Calculations on defect spinel Ti3Zn2O8 with HSE06 yield a cell volume of 590.2 Å³ and a number of atoms in the cell of 52. Calculations on LuLi2GaS4 in I-4 with PET-MAD-S 1.6 (machine-learned potential) yield a unit-cell volume of 354.4 Å³ and a number of formula units Z of 2. With r2SCAN, we obtain for GaSb3N4 in P-43m, #215 a volume of the unit cell of 132.9 Å³ and a number of atoms in the cell of 8. With PET-OMat-S+D3(BJ) (machine-learned potential), we obtain for BiSbSTe2 in R3m, #160 a unit cell volume (hexagonal axes) of 448.0 Å³ and a number of atoms in the cell of 15. Calculations on Cu3ScO6 in Cmmm with r2SCAN+U+rVV10 yield a cell volume V of 201.8 Å³ and a number of atoms in the cell of 20. Calculations on In5Au4Ag in Pm, #6 with PET-MAD-S 1.6 (machine-learned potential) yield a conventional cell volume (Z = 1) of 220.7 Å³. Calculations on 4H-Ge in P63/mmc, #194 with PBE yield a unit cell volume (8 atoms) of 191.0 Å³ and a volume per atom of 23.87 Å³. With r2SCAN, we obtain for IrSb in P63mc, #186 a cell volume (Z = 2) of 99.31 Å³ and a volume per atom of 24.83 Å³.